Calculated properties

## In2AsSb (space group P3m1)
SevenNet-l3i5 (machine-learned potential) results
conventional cell volume: 132.0 Å³
number of formula units Z: 1
volume per atom: 33.01 Å³

## GaMg3 (space group No. 187)
MACE-MPA-0 (machine-learned potential) results
unit cell volume: 85.09 Å³
number of atoms in the cell: 4

## TaTl3S4 (space group No. 215)
r2SCAN meta-GGA results
conventional cell volume (8 atoms): 287.2 Å³

## Mg6YLa (space group No. 123)
HSE06 hybrid DFT results
unit cell volume (8 atoms): 203.7 Å³

## rhombohedral ZrPbO3 (space group No. 161)
HSE06 hybrid DFT results
unit cell volume (hexagonal axes): 438.1 Å³
number of atoms in the cell: 30

## ZrSc2O5 (space group No. 15)
r2SCAN meta-GGA results
volume of the conventional unit cell (Z = 4): 398.4 Å³

## ZrLi2TeO6 (space group No. 146)
r2SCAN meta-GGA results
cell volume (hexagonal axes): 321.3 Å³
number of formula units Z: 3

## BaMnSb2 (space group I4/mmm)
DFT (PBEsol) results
unit cell volume (16 atoms): 460.0 Å³
volume per atom: 28.75 Å³